With HSE06 + spin-orbit coupling, we obtain for holes in monoclinic AgAl(SO₄)₂ (No. 12) a thermopower S with 1e+18 carriers/cm³ at 900 K of 810 μV K⁻¹, a thermopower S with 1e+19 carriers/cm³ at 900 K of 612 μV K⁻¹, a thermopower S with 1e+20 carriers/cm³ at 900 K of 413 μV K⁻¹ and a thermopower S with 1e+21 carriers/cm³ at 900 K of 211 μV K⁻¹.

With HSE06 + spin-orbit coupling, we obtain for CB electrons in triclinic C₃H₄LiN₇O (No. 2) a thermopower S with 1e+18 carriers/cm³ at 900 K of -690 μV K⁻¹, a thermopower S with 1e+19 carriers/cm³ at 900 K of -491 μV K⁻¹, a thermopower S with 1e+20 carriers/cm³ at 900 K of -294 μV K⁻¹ and a thermopower S with 1e+21 carriers/cm³ at 900 K of -105 μV K⁻¹.

Calculations on holes in rock salt PbTe with HSE06 + spin-orbit coupling yield a thermopower S with 1e+18 carriers/cm³ at 900 K of 3 μV K⁻¹, a thermopower S with 1e+19 carriers/cm³ at 900 K of 156 μV K⁻¹, a thermopower S with 1e+20 carriers/cm³ at 900 K of 280 μV K⁻¹ and a thermopower S with 1e+21 carriers/cm³ at 900 K of 138 μV K⁻¹.

Calculations on holes in triclinic C₁₄H₈Ag₂N₈ (No. 2) with r2SCAN + spin-orbit coupling yield a thermopower S with 1e+18 carriers/cm³ at 900 K of 781 μV K⁻¹, a thermopower S with 1e+19 carriers/cm³ at 900 K of 582 μV K⁻¹, a thermopower S with 1e+20 carriers/cm³ at 900 K of 384 μV K⁻¹ and a thermopower S with 1e+21 carriers/cm³ at 900 K of 182 μV K⁻¹.

With HSE, we obtain for electrons in Bi14O16(SeO4)5 (C2) a thermopower S with 1e+18 carriers/cm³ at 900 K of -613 μV K⁻¹, a thermopower S with 1e+19 carriers/cm³ at 900 K of -415 μV K⁻¹, a thermopower S with 1e+20 carriers/cm³ at 900 K of -221 μV K⁻¹ and a thermopower S with 1e+21 carriers/cm³ at 900 K of -53 μV K⁻¹.

With r2SCAN + spin-orbit coupling, we obtain for CB electrons in rhombohedral AgInSe₂ (No. 166) (remark: The undoped crystal's own electrons and holes change the coefficient by 10 μV/K or more up to 10²⁰ per cm³ at 300 K, up to 10²⁰ at 600 K and up to 10²⁰ at 900 K, and the second set's often at heavier doping and lower temperature too. Those values, of which some even have their sign reversed, hang on the overlap, and on giving electrons and holes the same relaxation time. r2SCAN can close a real gap. HSE06 gives these bands a gap of 0.15 eV) a thermopower S with 1e+18 carriers/cm³ at 900 K of 34 μV K⁻¹, a thermopower S with 1e+19 carriers/cm³ at 900 K of 33 μV K⁻¹, a thermopower S with 1e+20 carriers/cm³ at 900 K of 18 μV K⁻¹ and a thermopower S with 1e+21 carriers/cm³ at 900 K of -53 μV K⁻¹.

Calculations on CB electrons in tetragonal Pb₂ZrTiO₆ (No. 107) with r2SCAN + spin-orbit coupling yield a thermopower S with 1e+18 carriers/cm³ at 900 K of -721 μV K⁻¹, a thermopower S with 1e+19 carriers/cm³ at 900 K of -523 μV K⁻¹, a thermopower S with 1e+20 carriers/cm³ at 900 K of -326 μV K⁻¹ and a thermopower S with 1e+21 carriers/cm³ at 900 K of -140 μV K⁻¹.

Calculations on holes in rhombohedral MgHgS₂ (No. 160) with HSE06 + spin-orbit coupling yield a thermopower S with 1e+18 carriers/cm³ at 900 K of 713 μV K⁻¹, a thermopower S with 1e+19 carriers/cm³ at 900 K of 514 μV K⁻¹, a thermopower S with 1e+20 carriers/cm³ at 900 K of 317 μV K⁻¹ and a thermopower S with 1e+21 carriers/cm³ at 900 K of 132 μV K⁻¹.

Calculations on electrons in Cs2UO2Br4 (P21/c) with HSE06 + spin-orbit coupling (remark: The electrons are so heavy that they may hop rather than move in bands, which the calculation assumes) yield a thermopower S with 1e+18 carriers/cm³ at 900 K of -770 μV K⁻¹, a thermopower S with 1e+19 carriers/cm³ at 900 K of -572 μV K⁻¹, a thermopower S with 1e+20 carriers/cm³ at 900 K of -372 μV K⁻¹ and a thermopower S with 1e+21 carriers/cm³ at 900 K of -165 μV K⁻¹.

With HSE06 + spin-orbit coupling, we obtain for holes in rhombohedral Ba₄PtO₆ (No. 167) a thermopower S with 1e+18 carriers/cm³ at 900 K of 750 μV K⁻¹, a thermopower S with 1e+19 carriers/cm³ at 900 K of 552 μV K⁻¹, a thermopower S with 1e+20 carriers/cm³ at 900 K of 355 μV K⁻¹ and a thermopower S with 1e+21 carriers/cm³ at 900 K of 168 μV K⁻¹.

With r2SCAN + spin-orbit coupling, we obtain for holes in tetragonal Ca₁₁Si₄O₁₈S (No. 139) a thermopower S with 1e+18 carriers/cm³ at 900 K of 767 μV K⁻¹, a thermopower S with 1e+19 carriers/cm³ at 900 K of 568 μV K⁻¹, a thermopower S with 1e+20 carriers/cm³ at 900 K of 370 μV K⁻¹ and a thermopower S with 1e+21 carriers/cm³ at 900 K of 175 μV K⁻¹.

Calculations on CB electrons in orthorhombic GeTe (No. 62) with r2SCAN + spin-orbit coupling (remark: The undoped crystal's own electrons and holes change the coefficient by 10 μV/K or more up to 10¹⁹ per cm³ at 600 K and up to 10¹⁹ at 900 K, and the second set's often at heavier doping and lower temperature too. Those values hang on the gap, and on giving electrons and holes the same relaxation time. r2SCAN usually makes a gap too narrow. HSE06 gives these bands a gap of 0.48 eV) yield a thermopower S with 1e+18 carriers/cm³ at 900 K of -65 μV K⁻¹, a thermopower S with 1e+19 carriers/cm³ at 900 K of -147 μV K⁻¹, a thermopower S with 1e+20 carriers/cm³ at 900 K of -190 μV K⁻¹ and a thermopower S with 1e+21 carriers/cm³ at 900 K of -82 μV K⁻¹.

Calculations on CB electrons in orthorhombic NaB₃H₈ (No. 31) with r2SCAN + spin-orbit coupling yield a thermopower S with 1e+18 carriers/cm³ at 900 K of -742 μV K⁻¹, a thermopower S with 1e+19 carriers/cm³ at 900 K of -543 μV K⁻¹, a thermopower S with 1e+20 carriers/cm³ at 900 K of -346 μV K⁻¹ and a thermopower S with 1e+21 carriers/cm³ at 900 K of -155 μV K⁻¹.

Calculations on holes in monoclinic Cd₂Ge₂AsP₃ (No. 5) with HSE06 + spin-orbit coupling yield a thermopower S with 1e+18 carriers/cm³ at 900 K of 634 μV K⁻¹, a thermopower S with 1e+19 carriers/cm³ at 900 K of 439 μV K⁻¹, a thermopower S with 1e+20 carriers/cm³ at 900 K of 259 μV K⁻¹ and a thermopower S with 1e+21 carriers/cm³ at 900 K of 121 μV K⁻¹.

Calculations on holes in tetragonal BiCuOTe (No. 129) with r2SCAN + spin-orbit coupling (remark: The undoped crystal's own electrons and holes change the coefficient by 10 μV/K or more up to 10²⁰ per cm³ at 300 K, up to 10²⁰ at 600 K and up to 10²¹ at 900 K, and the second set's often at heavier doping and lower temperature too. Those values, of which some even have their sign reversed, hang on the overlap, and on giving electrons and holes the same relaxation time. r2SCAN can close a real gap. HSE06 gives these bands a gap of 0.20 eV) yield a thermopower S with 1e+18 carriers/cm³ at 900 K of -20 μV K⁻¹, a thermopower S with 1e+19 carriers/cm³ at 900 K of -18 μV K⁻¹ and a thermopower S with 1e+21 carriers/cm³ at 900 K of 103 μV K⁻¹.

With r2SCAN + spin-orbit coupling, we obtain for holes in tetragonal AgInGeSe₄ (No. 82) a thermopower S with 1e+18 carriers/cm³ at 900 K of 791 μV K⁻¹, a thermopower S with 1e+19 carriers/cm³ at 900 K of 595 μV K⁻¹, a thermopower S with 1e+20 carriers/cm³ at 900 K of 398 μV K⁻¹ and a thermopower S with 1e+21 carriers/cm³ at 900 K of 206 μV K⁻¹.

With r2SCAN + spin-orbit coupling, we obtain for holes in cubic perovskite PrAlO₃ a thermopower S with 1e+18 carriers/cm³ at 900 K of 810 μV K⁻¹, a thermopower S with 1e+19 carriers/cm³ at 900 K of 612 μV K⁻¹, a thermopower S with 1e+20 carriers/cm³ at 900 K of 415 μV K⁻¹ and a thermopower S with 1e+21 carriers/cm³ at 900 K of 228 μV K⁻¹.

Calculations on electrons in stannite Cu2HgGeS4 (I-42m) with r2SCAN + spin-orbit coupling (remark: The undoped crystal's own electrons and holes change the coefficient by 10 μV/K or more up to 10¹⁸ per cm³ at 600 K and up to 10¹⁹ at 900 K, and the second set's often at heavier doping and lower temperature too. Those values hang on the gap, and on giving electrons and holes the same relaxation time. r2SCAN usually makes a gap too narrow. HSE06 gives these bands a gap of 1.09 eV) yield a thermopower S with 1e+18 carriers/cm³ at 900 K of -126 μV K⁻¹, a thermopower S with 1e+19 carriers/cm³ at 900 K of -158 μV K⁻¹ and a thermopower S with 1e+20 carriers/cm³ at 900 K of -112 μV K⁻¹.

Calculations on holes in zircon-type TmVO₄ with r2SCAN + spin-orbit coupling yield a thermopower S with 1e+18 carriers/cm³ at 900 K of 868 μV K⁻¹, a thermopower S with 1e+19 carriers/cm³ at 900 K of 670 μV K⁻¹, a thermopower S with 1e+20 carriers/cm³ at 900 K of 472 μV K⁻¹ and a thermopower S with 1e+21 carriers/cm³ at 900 K of 278 μV K⁻¹.

With HSE06 + spin-orbit coupling, we obtain for electrons in BaSrAg2P2 (P-3m1) a thermopower S with 1e+18 carriers/cm³ at 900 K of 74 μV K⁻¹, a thermopower S with 1e+19 carriers/cm³ at 900 K of -459 μV K⁻¹, a thermopower S with 1e+20 carriers/cm³ at 900 K of -329 μV K⁻¹ and a thermopower S with 1e+21 carriers/cm³ at 900 K of -138 μV K⁻¹.

With r2SCAN + spin-orbit coupling, we obtain for holes in trigonal KInBr₃ (No. 147) a thermopower S with 1e+18 carriers/cm³ at 900 K of 718 μV K⁻¹, a thermopower S with 1e+19 carriers/cm³ at 900 K of 520 μV K⁻¹, a thermopower S with 1e+20 carriers/cm³ at 900 K of 321 μV K⁻¹ and a thermopower S with 1e+21 carriers/cm³ at 900 K of 117 μV K⁻¹.

With HSE06 + spin-orbit coupling, we obtain for CB electrons in monoclinic Ga₂Se₂S (No. 9) a thermopower S with 1e+18 carriers/cm³ at 900 K of -453 μV K⁻¹, a thermopower S with 1e+19 carriers/cm³ at 900 K of -261 μV K⁻¹ and a thermopower S with 1e+20 carriers/cm³ at 900 K of -117 μV K⁻¹.

Calculations on holes in Mg4Nb2O9 (P-3c1) with r2SCAN + spin-orbit coupling yield a thermopower S with 1e+18 carriers/cm³ at 900 K of 840 μV K⁻¹, a thermopower S with 1e+19 carriers/cm³ at 900 K of 641 μV K⁻¹, a thermopower S with 1e+20 carriers/cm³ at 900 K of 443 μV K⁻¹ and a thermopower S with 1e+21 carriers/cm³ at 900 K of 244 μV K⁻¹.

With HSE06 + spin-orbit coupling, we obtain for CB electrons in triclinic Ca₂V₂O₇ (No. 2) (remark: The electrons are so heavy that they may hop rather than move in bands, which the calculation assumes) a thermopower S with 1e+18 carriers/cm³ at 900 K of -890 μV K⁻¹, a thermopower S with 1e+19 carriers/cm³ at 900 K of -692 μV K⁻¹, a thermopower S with 1e+20 carriers/cm³ at 900 K of -493 μV K⁻¹ and a thermopower S with 1e+21 carriers/cm³ at 900 K of -294 μV K⁻¹.